Computed values

KAlGeO4 (space group P63) by r2SCAN shifted to the HSE06 gap => E_onset (direct absorption, α = 1/μm) 6.61 eV, theoretical blueshift of the absorption onset from the bandgap 0.91 eV, E_onset (direct absorption, α = 10/μm) 6.99 eV, optical absorption coefficient for vertical transitions at a wavelength of 589 nm 0.00 per μm, ideal solar conversion efficiency of a 0.5 micron thick PV cell without phonon-assisted absorption 0.0 %
RbKCl2F2 (space group I4mm) by r2SCAN meta-GGA => rubidium 4p occupation number per atom 6.0, centre of gravity of the occupied Rb 4p states with respect to the top of the valence band -7.71 eV, potassium 3p occupation number per atom 6.0, centre of gravity of the occupied K 3p states with respect to the top of the valence band -10.71 eV, chlorine 3p occupation number per atom 4.9, centre of gravity of the occupied Cl 3p states with respect to the top of the valence band -2.15 eV
Zn2AuInSn2Te8 (space group P-4), temperature: 300 by derived from AMSET without the carriers' screening of phonons (r2SCAN's bands fitted to HSE06's, with spin-orbit coupling), and from the phonons' Boltzmann equation (r2SCAN+rVV10) => maximum n-type thermoelectric figure of merit at 600 K (κL scaled from 300 K) 1.62
Sr4GaTaO8 (space group Cmmm) by r2SCAN meta-GGA => Vzz at the Ga nucleus -3.80 ×10²¹ V/m², quadrupole asymmetry parameter for gallium 0.00, magnitude of e²qQ/h at the Ga site 15.7 MHz, highest nuclear quadrupole resonance frequency of gallium 7.85 MHz, Vzz at the Ta nucleus 9.07 ×10²¹ V/m², quadrupole asymmetry parameter for tantalum 0.14
Ba8RhPdAu2 (space group P2/m) by r2SCAN meta-GGA => average Bader volume of Ba 43.3 Å^3, average Bader volume of Rh 47.5 Å^3, average Bader volume of Pd 48.9 Å^3, average Bader volume of Au 53.9 Å^3
half-Heusler DyPtSb by r2SCAN meta-GGA => constant-volume specific heat capacity at 298 K 0.152 J/(g K)
monolayer BiOI on PtTe2 by r2SCAN+rVV10 with HSE06 band edges (remark: this method failed a lab check: a barrier's change between two contacts, against spectra) => EF − Ev at the interface 2.287 eV
Bi2Po2Se (space group R-3m) by r2SCAN+rVV10 => Vzz at the Bi nucleus 1.13 ×10²¹ V/m², quadrupole asymmetry parameter for bismuth 0.00, magnitude of e²qQ/h at the Bi site 11.5 MHz, highest nuclear quadrupole resonance frequency of bismuth 1.91 MHz, Vzz at the Po nucleus 6.84 ×10²¹ V/m², quadrupole asymmetry parameter for polonium 0.00
Mg2RhGa8 (space group P4/mmm) by r2SCAN meta-GGA => imaginary part of the interband dielectric function at 3 eV 13, imaginary part of the interband dielectric function at 5 eV 4.0
Fm-3m CeO2(110) on I-42d ZnGeAs2(110) by r2SCAN+rVV10 with HSE06 band edges => valence band discontinuity ΔEv (positive if higher in CeO2) -2.74 eV, conduction band discontinuity ΔEc (positive if higher in CeO2) -0.29 eV
PdAuZnAl (space group P4mm) by r2SCAN meta-GGA => magnitude of e²qQ/h at the Zn site 0.335 MHz, highest nuclear quadrupole resonance frequency of zinc 0.100 MHz, Vzz at the Al nucleus 0.13 ×10²¹ V/m², quadrupole asymmetry parameter for aluminum 0.00, magnitude of e²qQ/h at the Al site 0.447 MHz, highest nuclear quadrupole resonance frequency of aluminum 0.134 MHz
Ta4Mn3Fe (space group Pmmm) by r2SCAN meta-GGA (remark: doubtful: it includes the strain energy of another functional's geometry) => enthalpy of formation -0.08 eV/atom
NaAlTe2 (space group P-3m1) by DFT (PBEsol) => bulk modulus 38 GPa
(10-11)-oriented Cr2O3 surface (space group R-3c), O termination above Cr, O and Cr, from the bulk band edges by HSE06 hybrid DFT => VBM depth below vacuum 7.20 eV
W2NbSi6 (space group Fmmm) by r2SCAN+SOC => enthalpy of formation -0.34 eV/atom
LiCa2Si2 (space group P4/mbm) by r2SCAN meta-GGA => enthalpy of formation -0.43 eV/atom
SrO3 (space group Aea2), missing oxygen atom, 4a position, fractional coordinates 0, 0, 0.47, equilibrated with the crystal's decomposition phases by r2SCAN with HSE06 band edges (remark: further charges may be stable; From another starting structure this defect rearranged the whole cell, so a lower form exists, its energies are upper limits, and its levels may be wrong) => E_form at the VBM (q = 0) 0.33 eV
Ba5Ga2Se8 (space group Cmce) by r2SCAN+rVV10 => E above hull 0.0 meV atom⁻¹, cohesive energy (E_coh) 4.47 eV/atom, calculated density 5.40 g/cm3
LiPbAcS3 (space group P21/m) by r2SCAN+rVV10 => m*_DOS (electrons) 1.4 m₀, effective density of states in the conduction band at 300 K 4.3e+19 per cm³, ΔE to next CB 0.34 eV, mh* 0.82 m₀, density of states effective mass of holes 1.3 m₀, 300 K effective density of valence-band states NV 3.8e+19 per cm³
Ti2Sb (space group Pnma) by r2SCAN meta-GGA => unscreened Drude plasma energy 2.69 eV, lowest of the three principal unscreened plasma energies 2.37 eV, energy of the lowest-lying plasmon 17.55 eV, percentage of solar radiation absorbed by an opaque slab 46 %, visible light transmittance of a 10 nm film 25 %, width of the hyperbolic frequency range 0.00 eV
VNiP (space group Pnma) by r2SCAN meta-GGA => mean Bader charge on vanadium atoms 1.17 e, mean Bader charge on nickel atoms -0.10 e, mean Bader charge on phosphorus atoms -1.06 e
TiNbF6 (space group I4/mmm) by r2SCAN+U (remark: has imaginary modes; without LO-TO splitting) => maximum zone-center phonon frequency (no LO-TO splitting) 547 1/cm
K3IBr2 (space group P-3m1) by r2SCAN+rVV10 => effective mass of electrons 0.38 m₀
Sc2Se3 (space group Fddd) by r2SCAN meta-GGA => shear modulus G 35.4 GPa, E 86.5 GPa, Poisson's ratio 0.22, calculated density 4.48 g/cm3, bulk modulus under hydrostatic loading 51.6 GPa, universal anisotropy index A^U 0.11 [measured: density 4.55 g/cm³ (Sc2S3 type, orthorhombic, 298 K)]